Computed values

Sr3Pa2MgP6 [C2/m]
functional: r²SCAN+rVV10
cell volume V: 604.3 Å³
number of atoms in the cell: 24

ScPd4Ga2Al [R-3m]
functional: r2SCAN
cell volume V (hexagonal axes): 363.8 Å³
number of atoms in the cell: 24
volume per atom: 15.16 Å³

SiS2 [P42/nmc]
functional: r2SCAN
cell volume V: 131.6 Å³
number of formula units Z: 2

ZnSbP [P1]
functional: r2SCAN
cell volume V: 137.8 Å³
number of atoms in the cell: 6

LaSc2InN4 [P4/mmm]
functional: PBEsol
cell volume V: 108.7 Å³
number of atoms in the cell: 8

CdSbP [C2]
functional: LDA
cell volume V: 300.5 Å³
number of formula units Z: 4
volume per atom: 25.04 Å³

HfRu2B2 [I4/mmm]
functional: r²SCAN+SOC
cell volume V (10 atoms): 120.2 Å³

9R-zinc sulfide [R3m]
functional: r2SCAN
cell volume V (hexagonal axes, Z = 9): 352.4 Å³
volume per atom: 19.58 Å³

LiBeSb [F-43m]
functional: PBEsol
cell volume V (12 atoms): 214.0 Å³
volume per atom: 17.84 Å³

Ga4PAs3 [Cm]
functional: PET-OMAD-S+D3(BJ) (machine-learned potential)
cell volume V (16 atoms): 341.6 Å³

TaWCo4 [F-43m]
functional: EAM (force field)
cell volume V: 310.6 Å³
number of formula units Z: 4
volume per atom: 12.94 Å³

TiV4MoO9 [P-1]
functional: HSE06
cell volume V: 309.6 Å³
number of atoms in the cell: 30
volume per atom: 10.32 Å³